At the optB88-vdW level, rhombohedral MnB2GeO6 (space group R-3) (nonmagnetic calculation) (remark: doubtful: it includes the strain energy of another functional's geometry) shows an energy relative to the ferromagnetic start of 2039 meV per Mn atom.